Simulation summary

Calculations on MoPAs (C2/m) with optB86b-vdW (remark: doubtful: it includes the strain energy of another functional's geometry) yield an energy of formation of -0.40 eV/atom.
With hybrid DFT (HSE06), we obtain for orthorhombic CuBe$_4$O$_5$ (No. 74) (remark: the magnetic order is undecided) a largest atomic moment of 0.72 μB, a magnetisation of 0.00 T and a lead of parallel spins over the best other order of -1 meV per magnetic atom.
Calculations on the (01-11) surface of hexagonal Sb2Te (P-3m1) (ending in Te over Sb) with r2SCAN+rVV10 yield a tensile surface stress averaged over directions of 0.4 N/m.
Calculations on monoclinic SrSeO$_3$ (strontium selenite) (No. 11) with hybrid DFT (HSE06) yield a theoretical least direct gap of 5.15 eV and a theoretical band gap with spin-orbit coupling of 5.15 eV.
Calculations on tetragonal LaIr$_4$B$_4$ (No. 86) with HSE06+SOC yield a undoped Seebeck coefficient with scattering by density of states (300 K) of 1 μV/K, a undoped Seebeck coefficient with scattering by density of states (600 K) of 9 μV/K and a undoped Seebeck coefficient with scattering by density of states (900 K) of 9 μV/K.
Calculations on PtSi2S6 (P-31m) (temperature: 300) with Boltzmann equation in r2SCAN+rVV10 yield a mean lattice thermal conductivity in r2SCAN with dispersion forces at 300 K of 26.7 W/(m K), a lattice thermal conductivity in its worst direction at 300 K by the Boltzmann equation in r2SCAN of 2.44 W/(m K), a ratio of the best direction's lattice thermal conductivity to the worst's at 300 K by the Boltzmann equation in r2SCAN of 15.91, a mean width of the phonons, as a share of their frequency, at 300 K by the Boltzmann equation in r2SCAN of 0.55 % and a share of the lattice thermal conductivity that is tunnelling between modes at 300 K by the Boltzmann equation in r2SCAN of 0.49 %.
With Stillinger-Weber (force field), we obtain for trigonal Cd$_5$Hg$_3$S$_8$ (No. 156) (ε$_{biax}$ = -2% in the (0001) plane) a volume of 24.3 Å³/atom.
With DFT (r2SCAN), we obtain for trigonal RhGe$_4$ (No. 152) a field gradient Vzz (Rh) of 1.87 ×10²¹ V/m² and a field gradient's asymmetry (Rh) of 0.83.
With DFT (r2SCAN), we obtain for dolomite-type MgSn(BO$_3$)$_2$ an elastic constant (C11) of 350 GPa, an elastic constant (C12) of 105 GPa, an elastic constant (C13) of 80.6 GPa, an elastic constant (C33) of 204 GPa, an elastic constant (C44) of 73.0 GPa and an elastic constant (C14) of 21.4 GPa.
With DFT (r2SCAN), we obtain for orthorhombic Ti$_2$NiPt (No. 59) a bulk modulus of 177 GPa.
With r2SCAN with HSE06's shift, we obtain for amorphous In$_{36.7}$Zn$_{4.1}$O$_{59.2}$ (remark: a learned potential made the glass) a refractive index at 633 nm of 2.132.
With DFT (r2SCAN), we obtain for cubic HfTaZn$_4$ (No. 216) an energy of formation of -0.19 eV/atom.